First-principles data

Within r²SCAN+rVV10, Li$_{2}$SeBr$_{6}$ (space group P-31m) is found to have an electric field gradient V$_{zz}$ at Li of 0.00 ×10²¹ V/m², an electric field gradient V$_{zz}$ at Se of 0.127 ×10²¹ V/m², a selenium electric field gradient (EFG) asymmetry parameter of 0.00, an electric field gradient V$_{zz}$ at Br of 46.3 ×10²¹ V/m², a bromine electric field gradient (EFG) asymmetry parameter of 0.06 and a Br quadrupolar coupling constant C$_{Q}$ (absolute value) of 346 MHz. Within HSE06, Cs2UI2Br4 (space group I4/mmm) is found to have a calculated VBM–CBM gap of 3.0 eV. RbCrGeS$_{3}$ (space group P2$_{1}$/m) was studied in r²SCAN, where its hole effective mass along the b axis equals 0.41 m0, its hole eff. mass (19° from ab-plane normal) equals 2.0 m0 and its effective mass of holes at 19° to the a-axis equals 16 m0. Within r²SCAN, Pd9AlSn2 (space group P4/mmm) is found to have a ΔE$_{f}$ of -0.5 eV per atom. CdZn7O8 (space group P3m1) was studied in PBEsol, where its lowest zone-center optical phonon frequency (negative if imaginary) equals 29.31 cm⁻¹, its orientation-averaged phonon thermal conductivity at 300 K equals 14.80 W/m·K, its lattice thermal conductivity perpendicular to the c axis at 300 K equals 18.29 W/m·K, its lattice thermal conductivity κ$_{L}$ along c at 300 K equals 7.846 W/m·K and its isotropic average of the lattice thermal conductivity tensor at 300 K in the absence of isotopic disorder equals 15.91 W/m·K. Within r²SCAN+rVV10, monolayer α-In2Se3 (octahedral In down) on Sn(100) is found to have an unrelaxed W$_{sep}$ of 0.461 J/m^2, an equilibrium interlayer distance d$_{eq}$ of 3.091 angstrom, a work function Φ of the contact of 4.182 eV and a vacuum level (VL) shift due to the added sheet of -0.348 eV. Within r²SCAN+D3(BJ), the TaAu (110) surface (space group P4/mmm) (12.2 Å thin film) is found to have an E$_{vac}$ − E$_{F}$ of 4.4 eV. Ba$_{2}$ZnSbN (space group P2$_{1}$/m) was studied in r²SCAN+rVV10, where its barium phonon band centre equals 87 cm⁻¹, its zinc phonon band centre equals 158 cm⁻¹, its antimony phonon band centre equals 101 cm⁻¹ and its nitrogen phonon band centre equals 329 cm⁻¹. Y$_{2}$Ru$_{5}$GeSi$_{2}$ (space group P4/mbm) was studied in r²SCAN, where its bare Drude plasma energy equals 3.25 eV, its unscreened plasma energy (minimum over polarisation directions) equals 2.45 eV, its lowest plasmon excitation energy equals 19.76 eV, its solar energy absorption of an opaque layer equals 53 %, its daylight transmittance of a 10 nm film equals 28 % and its spectral extent of optical hyperbolicity equals 0.00 eV. IrGa on Ge(001) was studied in r²SCAN with HSE06 band edges (remark: this method failed its lab check), where its electron barrier height equals 0.62 eV and its hole barrier height equals 0.04 eV. La$_{2}$FeIr$_{2}$ (space group Immm) was studied in r²SCAN + SOC, where its magnetocrystalline anisotropy constant equals 1.83 MJ/m³ and its magnetic anisotropy energy (MAE) equals 1.2 meV per magnetic atom. Ca$_{2}$CoIrO$_{6}$ (space group P2$_{1}$/c) was studied in r²SCAN+U, where its modulus of the Co atomic spin moment with SO coupling equals 2.60 Bohr magnetons and its modulus of the Ir atomic spin moment with SO coupling equals 1.02 Bohr magnetons. BiAlO$_{3}$ (space group R3m) was studied in r²SCAN (remark: signs depend on the cell's orientation), where its nonlinear optical coefficient d$_{31}$ equals -11.2 pm/V, its nonlinear optical coefficient d$_{22}$ equals 7.32 pm/V and its nonlinear optical coefficient d$_{33}$ equals -0.41 pm/V. Within r²SCAN, Sc3TlC (space group Pm-3m) is found to have a L* (CIELAB colour) of 75, an a* of 1, a b* (CIELAB color) of -2 and a CIELAB chroma of 3. Within r²SCAN, the (01-12) face of MnCN$_{2}$ (manganese(II) carbodiimide) (space group R-3m) (terminated by N over MnC, from the bulk band edges) is found to have a surface ionization potential (IP) of 4.6 eV. Within r²SCAN, La$_{3}$Pd$_{2}$Al$_{4}$ (space group C2/m) is found to have an electric field gradient V$_{zz}$ at Pd of 2.67 ×10²¹ V/m², a palladium electric field gradient (EFG) asymmetry parameter of 0.25, a Pd quadrupolar coupling constant C$_{Q}$ (absolute value) of 42.6 MHz and a highest-frequency Pd NQR line of 12.6 MHz. Within r²SCAN+rVV10, PbGe$_{5}$Br$_{12}$ (space group C2/m) is found to have a ΔE$_{f}$ of -0.6 eV per atom. Within r²SCAN, U$_{4}$TiO$_{4}$Se$_{4}$ (space group C2/m) is found to have a modulus of the Ti atomic spin moment with SO coupling of 0.74 Bohr magnetons and a total spin mag. moment incl. SO coupling of 11.53 μB per formula unit. Within PET-OMat-S (machine-learned potential), the (110) surface of Hf5Ru4In (space group P4/mmm) (9.0 Å film) is found to have a surface energy of 1.8 J/m^2. Within r²SCAN, the In 3d photoelectron line of L12 Ag$_{3}$In (reference: indium, in space group 139) is found to have a Fermi-level-referenced binding energy (BE) of 444.05 eV, a XPS chemical shift of 0.15 eV, an initial-state contribution to the binding energy shift of 0.18 eV and a BE shift due to core-hole screening of -0.03 eV. Within r²SCAN+rVV10 and r²SCAN, ordered MgTe$_{0.2}$Se$_{0.8}$ (space group I-4m2) is found to have an elastic stiffness constant C$_{11}$ of 75.6 GPa, an elastic stiffness constant C$_{12}$ of 27.7 GPa, an elastic stiffness constant C$_{13}$ of 42.1 GPa, an elastic stiffness constant C$_{33}$ of 58.0 GPa, an elastic stiffness constant C$_{44}$ of 23.2 GPa and an elastic stiffness constant C$_{66}$ of 9.9 GPa. LiVOsSn (space group F-43m) was studied in MS-PBEl, where its calculated lowest direct band-gap energy E$_{dir}$ equals 0.945 eV. Within r²SCAN, VWMoCr (space group F-43m) is found to have a calculated VBM–CBM gap of 0.0 eV. Within r²SCAN, CaRh$_{2}$GaP (space group I4mm) is found to have an elastic stiffness constant C$_{11}$ of 228 GPa, an elastic stiffness constant C$_{12}$ of 95.3 GPa, an elastic stiffness constant C$_{13}$ of 69.1 GPa, an elastic stiffness constant C$_{33}$ of 160 GPa, an elastic stiffness constant C$_{44}$ of 64.1 GPa and an elastic stiffness constant C$_{66}$ of 104 GPa.